Calculations on Ba2H6MnO16P4 [P21/c, #14] with HSE06 yield a calculated minimum direct band gap of 5.90 eV.

Calculations on MgSnF6 [R-3] with HSE06 yield a calculated minimum direct band gap of 7.80 eV, a calculated band gap including spin-orbit coupling of 7.79 eV and a calculated SOC-corrected minimum direct gap of 7.79 eV.

With HSE06, we obtain for EuI3SbYb2 [P4/mmm, #123] a calculated minimum direct band gap of 0.91 eV.

Calculations on ordered Cs0.4Rb0.6Br [C2/m, #12] with r²SCAN+rVV10 yield a calculated minimum direct band gap of 4.49 eV.

Calculations on C14H8Cl2CuO4 [P21/c, #14] with HSE06 yield a calculated minimum direct band gap of 2.76 eV.

Calculations on Br4PuSc [P-1, #2] with HSE06 yield a calculated minimum direct band gap of 0.88 eV.

With HSE06, we obtain for C8H10ClN3O [P-1, #2] a calculated minimum direct band gap of 3.75 eV and a calculated band gap including spin-orbit coupling of 3.70 eV.

Calculations on K2Te6TiU2 [C2/m, #12] with HSE06 yield a calculated minimum direct band gap of 0.66 eV.